Task: estimate the r2SCAN result for CuNb2Si2 (C2/m, #12).
Answer: hull distance 55 meV per atom, cohesive energy 5.74 eV/atom, DOS at E_F 0.43 per eV per atom, bare Sommerfeld coefficient 5.10 mJ/(mol K²) and D_calc 7.00 g cm⁻³

Task: estimate the r2SCAN+rVV10 result for BiRb7O2 (Cmmm, #65).
Answer: hull distance 54 meV per atom, cohesive energy 2.22 eV/atom, DOS at E_F 0.03 per eV per atom, bare Sommerfeld coefficient 0.8 mJ/(mol K²), D_calc 3.90 g cm⁻³ and ΔE_f with SOC -0.813 eV/atom